We ran r2SCAN on Na$_{2}$Cm$_{2}$Ti$_{3}$O$_{10}$ in I4/mmm and found that its ⟨V$_{Bader}$⟩(Na) is 9.2 Å3, its average Bader volume of Cm is 16.5 Å3, its ⟨V$_{Bader}$⟩(Ti) is 6.7 Å3 and its ⟨V$_{Bader}$⟩(O) is 13.5 Å3.
When YSc2Ir9 in R-3m is calculated with r2SCAN, the worst-axis resistivity scaling figure of merit ρ$_{0}$ × λ is 13.7 ×10⁻¹⁶ Ω m².